formula & symmetry & theory & lattice vibrational entropy at 50 K [J/(mol K)] & lattice vibrational entropy at 100 K [J/(mol K)] & lattice vibrational entropy at 200 K [J/(mol K)] & lattice vibrational entropy at 298 K [J/(mol K)] & lattice vibrational entropy at 600 K [J/(mol K)] & lattice vibrational entropy at 1000 K [J/(mol K)] \\
\hline
TaP (tantalum monophosphide) & I4₁md, tetragonal & DFT (r2SCAN) & 2.8 & 12.4 & 32.8 & 48.8 & 81.0 & 106.0 \\